DFT results

Ga2 K1 Li1 S4 (I-4) / PBEsol / computed minimum vertical band gap 2.570 eV